DFT results

r2SCAN gives ScCoC2 (P4/nmm) a density of states within about 0.2 eV of the Fermi level of 0.135 states/eV per atom.
r2SCAN predicts that V₃Sn (Pm-3n, No. 223) (remark: may be too low, without LO-TO splitting) has a highest phonon frequency of 267 cm-1.
HSE06 predicts that Rb₃Pb₂Br₃Cl₄ (Imm2, No. 44) has a calculated least direct gap of 3.08 eV, a calculated band gap with spin-orbit coupling of 2.17 eV and a calculated least direct gap with spin-orbit coupling of 2.18 eV.
r2SCAN gives WTe₃O₁₂ (P2, No. 3) an elastic constant (C44) of 56.0 GPa, an elastic constant (C55) of 19.2 GPa, an elastic constant (C66) of 37.8 GPa, an elastic constant (C15) of -0.3 GPa, an elastic constant (C25) of -6.3 GPa and an elastic constant (C35) of -1.1 GPa.
r2SCAN gives Sc₂MgIr₅B₂ (P4/mbm, No. 127) a volume of 13.5 Å³/atom.
r2SCAN+rVV10 gives the Pt(111)/ML GeS junction (remark: the sheet didn't stay whole) a unrelaxed work of separation of 2.47 J/m², a spacing of 2.08 Å, a work function of the contact of 5.85 eV and a change of vacuum level on adding the sheet of -1.28 eV.
r2SCAN+rVV10 predicts that bcc Na(110)/cubic LaH₂(110), lattice match 3 has a work of separation of 0.631 J/m², a shortest distance across of 2.39 Å and a contact potential of 1.17 eV.
r2SCAN+rVV10 gives P₂Se₇ (P-1, No. 2) a mean Bader charge (P) of 0.48 e and a mean Bader charge (Se) of -0.14 e.